With r2SCAN, we obtain for LiNbCoAl (P-43m) (remark: doubtful: a missing or small moment may come from starting with too little spin, or none) an energy relative to the F-43m order of 197.1 meV/atom.